DFT results

| crystal | space group | method | result |
|---|---|---|---|
| RbNaPtC2 | P3m1 | GGA-PBEsol | unit cell volume 114.0 Å³; number of formula units Z 1 |
| Tl4HgTe3 | I222 | r²SCAN+rVV10 | unit cell volume 1041 Å³; number of atoms in the cell 32; volume per atom 32.53 Å³ |